PET-OMAD-S (machine-learned potential) run on LuNaSSe in R3̄m, No. 166 finished: frequency of the lowest Γ-point optical mode (negative values denote imaginary frequencies) = 51.26 1/cm
r2SCAN run on Pd₂Pt₆Cu in P6̄m2, No. 187 finished: absorptive part of the interband relative permittivity at 0.5 eV = 142, absorptive part of the interband relative permittivity at 0.75 eV = 78, absorptive part of the interband relative permittivity at 1 eV = 45, absorptive part of the interband relative permittivity at 1.25 eV = 31, absorptive part of the interband relative permittivity at 1.5 eV = 24, absorptive part of the interband relative permittivity at 2 eV = 17
r2SCAN run on Sr₃Mo₂N₆ in Imm2, No. 44 finished: energy spacing of the two uppermost valence bands = 0.08 eV
r2SCAN+U shifted to the HSE06 gap run on CaMn₃(CO₃)₄ in R32, No. 155 finished: long-wavelength refractive index = 1.71, high-frequency dielectric constant = 2.92, optical constant n at 589 nm = 1.73, long-wavelength birefringence = 0.189, double refraction for 589 nm light = 0.202, Abbe number Vd = 49
r2SCAN+rVV10 run on RaCd₂P₂ in P3̄m1, No. 164 finished: atomic volume = 26.4 Å³/atom
PET-MAD-S 1.6 (machine-learned potential) run on Ru₄Pt₃(110) slab in I4/mmm, No. 139, 9.5 Å thick film finished: surface energy = 2.74 J/m²
r2SCAN with HSE06 band edges run on Na₂Se₃ (sodium triselenide) in Pnma, No. 62, Se vacancy defect, growth environment most conducive to this defect, lattice site 4c (0.25, 0.25, 0.84) (remark: further charges may be stable) finished: defect formation energy E^f for a mid-gap Fermi level = 0.69 eV
r2SCAN+rVV10 run on Zn(NH₃)₂Cl in C2/c, No. 15 finished: zinc electric field gradient (Vzz) = 12.9 ×10²¹ V/m², asymmetry parameter of the electric field gradient at Zn = 0.16, absolute value of eQV_zz/h at the zinc nucleus = 38.1 MHz, highest pure quadrupole resonance frequency of zinc = 11.4 MHz, nitrogen electric field gradient (Vzz) = -4.37 ×10²¹ V/m², asymmetry parameter of the electric field gradient at N = 0.12
HSE06 run on Na₃Bi₃ZrS₈ in R3̄m, No. 166 finished: harmonic mean of the directional hole effective masses = 0.494 m_e
HSE06+SOC run on LuSBr in Pmmn, No. 59, conduction electrons finished: S at carrier concentration 1e+18 cm⁻³ and T = 900 K = -746 μV K⁻¹, S at carrier concentration 1e+19 cm⁻³ and T = 900 K = -548 μV K⁻¹, S at carrier concentration 1e+20 cm⁻³ and T = 900 K = -353 μV K⁻¹, S at carrier concentration 1e+21 cm⁻³ and T = 900 K = -175 μV K⁻¹
r2SCAN+SOC run on Ba₂Nb₆O₁₅(TeO₃)₂ in C2/m, No. 12, conduction electrons finished: S at carrier concentration 1e+18 cm⁻³ and T = 300 K = -656 μV K⁻¹, S at carrier concentration 1e+19 cm⁻³ and T = 300 K = -459 μV K⁻¹, S at carrier concentration 1e+20 cm⁻³ and T = 300 K = -270 μV K⁻¹, S at carrier concentration 1e+21 cm⁻³ and T = 300 K = -98 μV K⁻¹
r2SCAN run on Ba₂ZrTiN₄ in P4mm, No. 99 finished: theoretical bandgap energy = 1.19 eV
SG4 run on CaLa₂ZrO₆ in R3̄, No. 148 finished: frequency of the lowest Γ-point optical mode (negative values denote imaginary frequencies) = 94.96 1/cm
r2SCAN+U+rVV10 run on CrF₄ (chromium tetrafluoride) in C2/c, No. 15 finished: elastic constant C44 = 11.3 GPa, elastic constant C55 = 24.5 GPa, elastic constant C66 = 16.3 GPa, elastic constant C15 = -1.9 GPa, elastic constant C25 = 4.4 GPa, elastic constant C35 = -20.1 GPa
r2SCAN run on Ta₃N₅ (tantalum(V) nitride) in Cmcm, No. 63 finished: gravimetric heat capacity (T = 300 K) = 0.237 J/g·K
vdW-DF-cx run on Al5As2Sb3 in R3m finished: ΔHf = -0.24 eV/atom